Computed values

MgZnSeS (space group R3m), at a temperature of 600 K by r2SCAN => upper cut-off frequency enclosing 50% of the integrated spectral thermal conductivity κ(ω) for 100 nm grains 70 1/cm, upper cut-off frequency enclosing 90% of the integrated spectral thermal conductivity κ(ω) for 100 nm grains 154 1/cm
NiCoGeO4 (space group Imma), at a temperature of 300 K by r2SCAN+U => upper cut-off frequency enclosing 50% of the integrated spectral thermal conductivity κ(ω) for 100 nm grains 121 1/cm, upper cut-off frequency enclosing 90% of the integrated spectral thermal conductivity κ(ω) for 100 nm grains 240 1/cm
Sr3As2 (space group Pnma), at 300 K by r2SCAN+rVV10 => upper cut-off frequency enclosing 50% of the integrated spectral thermal conductivity κ(ω) for 100 nm grains 53 1/cm, upper cut-off frequency enclosing 90% of the integrated spectral thermal conductivity κ(ω) for 100 nm grains 122 1/cm
Cu3(AsO4)2 (space group P-1), at a temperature of 600 K by r2SCAN => upper cut-off frequency enclosing 50% of the integrated spectral thermal conductivity κ(ω) for 100 nm grains 74 1/cm, upper cut-off frequency enclosing 90% of the integrated spectral thermal conductivity κ(ω) for 100 nm grains 220 1/cm
CaSn2O3 (space group Pnma), at a temperature of 300 K by r2SCAN+rVV10 => upper cut-off frequency enclosing 50% of the integrated spectral thermal conductivity κ(ω) for 100 nm grains 47 1/cm, upper cut-off frequency enclosing 90% of the integrated spectral thermal conductivity κ(ω) for 100 nm grains 238 1/cm
ZnInGaTeSe3 (space group P1), at 600 K by r2SCAN+rVV10 => upper cut-off frequency enclosing 50% of the integrated spectral thermal conductivity κ(ω) for 100 nm grains 39 1/cm, upper cut-off frequency enclosing 90% of the integrated spectral thermal conductivity κ(ω) for 100 nm grains 71 1/cm
GdCrTeO6 (space group P-31c), at 300 K by r2SCAN+U => upper cut-off frequency enclosing 50% of the integrated spectral thermal conductivity κ(ω) for 100 nm grains 89 1/cm, upper cut-off frequency enclosing 90% of the integrated spectral thermal conductivity κ(ω) for 100 nm grains 325 1/cm
Cd2GeSiAs4 (space group I-4), at a temperature of 300 K by r2SCAN+rVV10 => upper cut-off frequency enclosing 50% of the integrated spectral thermal conductivity κ(ω) for 100 nm grains 51 1/cm, upper cut-off frequency enclosing 90% of the integrated spectral thermal conductivity κ(ω) for 100 nm grains 123 1/cm